Task: estimate the r2SCAN meta-GGA result for Co2ZrIn (Fm-3m).
Answer: K_0 136 GPa